DFT results

At the SevenNet-l3i5 (machine-learned potential) level, CdRhF6 [R-3] shows a lowest optical phonon frequency at Γ (imaginary shown as negative) of 109.0 cm⁻¹.
According to r2SCAN+D3(BJ), HfZrSe$_{2}$Te$_{2}$ [C2/m, #12] (-2.4% (100) biaxial strain, out-of-plane dimension fixed) has a lowest optical phonon frequency at Γ (imaginary shown as negative) of 66.08 cm⁻¹.
At the SevenNet-0 (machine-learned potential) level, HfZrWC$_{2}$ [R3m, #160] shows a lowest optical phonon frequency at Γ (imaginary shown as negative) of 86.28 cm⁻¹.
At the r2SCAN+D3(BJ)-ATM level, Sr2GeO4 [P21/m] (at 6 GPa) shows a lowest optical phonon frequency at Γ (imaginary shown as negative) of 43.01 cm⁻¹, a mean high-frequency relative permittivity of 3.213 and an isotropically averaged refractive index n(λ → ∞) of 1.793.
According to DFT-PBEsol, Ba2LuAsO6 [Fm-3m] has a lowest optical phonon frequency at Γ (imaginary shown as negative) of 122.2 cm⁻¹, a mean high-frequency relative permittivity of 4.621, an isotropically averaged refractive index n(λ → ∞) of 2.150 and an optical anisotropy Δn (n$_{e}$ − n$_{o}$) of 0.000.
At the DFT-r2SCAN level, baddeleyite-type TaNO (+2% (001) biaxial strain, out-of-plane dimension fixed) shows a lowest optical phonon frequency at Γ (imaginary shown as negative) of 117.0 cm⁻¹, a mean high-frequency relative permittivity of 7.866 and an isotropically averaged refractive index n(λ → ∞) of 2.805.
According to DFT-PBEsol, Au$_{3}$TaTe$_{4}$ [P$\bar{4}$3m, #215] has a lowest optical phonon frequency at Γ (imaginary shown as negative) of 36.22 cm⁻¹, a mean high-frequency relative permittivity of 10.69, an average lattice thermal conductivity at 300 K of 2.287 W/m-K, an isotopically pure lattice thermal conductivity κ$_{pure}$ at 300 K, averaged over x, y and z of 2.293 W/m-K, an isotropically averaged refractive index n(λ → ∞) of 3.270 and an optical anisotropy Δn (n$_{e}$ − n$_{o}$) of 0.000.
At the rVV10 level, NbW$_{3}$S$_{2}$Se$_{6}$ [P3m1, #156] shows a lowest optical phonon frequency at Γ (imaginary shown as negative) of 14.22 cm⁻¹.
According to DFT-HSE06, V$_{2}$MoRh [P4/mmm, #123] has a lowest optical phonon frequency at Γ (imaginary shown as negative) of 123.5 cm⁻¹.
According to DFT-HSE06, Ca$_{3}$PN$_{3}$ [P4/mmm, #123] (same cell size and shape as Ca$_{3}$BN$_{3}$) has a lowest optical phonon frequency at Γ (imaginary shown as negative) of -660.1 cm⁻¹.
At the DFT-PBEsol level, HfPdCuIn [F$\bar{4}$3m, #216] (+4.5% isotropic strain within the (110) plane) shows a lowest optical phonon frequency at Γ (imaginary shown as negative) of 65.97 cm⁻¹.
According to PET-OMAD-S (machine-learned potential), IrPdCuGa [F$\bar{4}$3m, #216] has a lowest optical phonon frequency at Γ (imaginary shown as negative) of 144.6 cm⁻¹.
At the DFT-HSE06 level, VRh$_{3}$ [Pm$\bar{3}$m, #221] (uniaxial strain ∥ [001]: -1.2%) shows a lowest optical phonon frequency at Γ (imaginary shown as negative) of 121.0 cm⁻¹.
At the MACE-MPA-0 (machine-learned potential) level, WMoRuCo [Pmm2, #25] shows a lowest optical phonon frequency at Γ (imaginary shown as negative) of 69.03 cm⁻¹.
At the PET-MAD-S 1.6 (machine-learned potential) level, Ba$_{3}$In$_{2}$As$_{4}$ [C2/m, #12] shows a lowest optical phonon frequency at Γ (imaginary shown as negative) of 49.89 cm⁻¹.
According to DFT-PBEsol, Cd3SnTe4 [I-42m] (on the lattice of Zn3SnTe4) has a lowest optical phonon frequency at Γ (imaginary shown as negative) of -44.40 cm⁻¹.
At the DFT-HSE06 level, MoRh2 [Immm] shows a lowest optical phonon frequency at Γ (imaginary shown as negative) of 136.4 cm⁻¹.
At the MACE-MPA-0 (machine-learned potential) level, GdPdGe [P$\bar{6}$2m, #189] shows a lowest optical phonon frequency at Γ (imaginary shown as negative) of 65.54 cm⁻¹.
At the DFT (LDA) level, chalcopyrite CdSnAs2 [I-42d] shows a lowest optical phonon frequency at Γ (imaginary shown as negative) of 43.81 cm⁻¹.
At the r2SCAN+D4 level, gallium(II) sulfide [Pnnm, #58] (uniaxial strain ∥ [100]: +2%) shows a lowest optical phonon frequency at Γ (imaginary shown as negative) of 66.13 cm⁻¹, a mean high-frequency relative permittivity of 6.395 and an isotropically averaged refractive index n(λ → ∞) of 2.529. As measured, unstrained GaS (P63/mmc) has a refractive index of 2.715 (at 633 nm). As measured, unstrained GaS (hexagonal, P63/mmc) has an electronic permittivity of 5.3 (along c).
At the HISS level, BaAu$_{2}$P$_{4}$ [Fddd, #70] shows a lowest optical phonon frequency at Γ (imaginary shown as negative) of 22.40 cm⁻¹.
At the DFT-HSE06 level, CuV2O6 [P-1] (-1% uniaxial strain along [001]) shows a lowest optical phonon frequency at Γ (imaginary shown as negative) of 99.24 cm⁻¹.
At the DFT-PBEsol level, Sr$_{2}$Ir$_{3}$Rh [R$\bar{3}$m, #166] shows a lowest optical phonon frequency at Γ (imaginary shown as negative) of 41.60 cm⁻¹.
According to DFT (LDA), cesium auride oxide [Pm$\bar{3}$m, #221] has a lowest optical phonon frequency at Γ (imaginary shown as negative) of -62.90 cm⁻¹.
According to SevenNet-0 (machine-learned potential), potassium hexafluoroniobate [Fm$\bar{3}$m, #225] has a lowest optical phonon frequency at Γ (imaginary shown as negative) of 35.20 cm⁻¹.
According to DFT-PBEsol, Zn$_{2}$SSe [P$\bar{4}$m2, #115] (+2.4% (001) biaxial strain, out-of-plane dimension fixed) has a lowest optical phonon frequency at Γ (imaginary shown as negative) of 64.09 cm⁻¹, a mean high-frequency relative permittivity of 6.834, an isotropically averaged refractive index n(λ → ∞) of 2.614 and an optical anisotropy Δn (n$_{e}$ − n$_{o}$) of -0.025.
According to vdW-DF2, CIN [R3m, #160] has a lowest optical phonon frequency at Γ (imaginary shown as negative) of 133.1 cm⁻¹.
At the PET-MAD-S 1.6 (machine-learned potential) level, NbWC [P4/nmm] shows a lowest optical phonon frequency at Γ (imaginary shown as negative) of 107.0 cm⁻¹.
At the LDA+SOC level, chalcopyrite magnesium germanium phosphide (at 1.5 GPa) shows a lowest optical phonon frequency at Γ (imaginary shown as negative) of 95.16 cm⁻¹.
At the rVV10 level, Ti$_{2}$Sn$_{3}$S$_{7}$Se$_{3}$ [P3m1, #156] (uniaxial strain ∥ [11$\bar{2}$0]: -0.75%) shows a lowest optical phonon frequency at Γ (imaginary shown as negative) of 15.03 cm⁻¹.
At the DFT-HSE06 level, Ta$_{3}$Au$_{2}$ [I4/mmm, #139] shows a lowest optical phonon frequency at Γ (imaginary shown as negative) of 95.98 cm⁻¹.
At the DFT-HSE06 level, SnZrBr$_{6}$ [R$\bar{3}$, #148] shows a lowest optical phonon frequency at Γ (imaginary shown as negative) of 10.14 cm⁻¹.